Calculated properties

According to r2SCAN, TiMo (C2/m) has a unit cell volume of 191.4 Å³ and a number of formula units Z of 6. According to r2SCAN, tungsten mononitride (P6$_{3}$mc) has a cell volume V of 162.1 Å³ and a number of atoms in the cell of 16.